Computed values

RbK₂AlF₆ in P2₁/c by r2SCAN -> calculated band gap E$_g$ 7.30 eV
rhombohedral Rb$_5$AuSb$_2$ in #166 by HSE06 -> calculated band gap E$_g$ 1.43 eV
monoclinic Y$_4$Nb$_2$Zn$_3$C$_3$ in #15 by r2SCAN -> calculated band gap E$_g$ 0.00 eV
tetragonal InBi in #136 by PBEsol -> calculated band gap E$_g$ 0.00 eV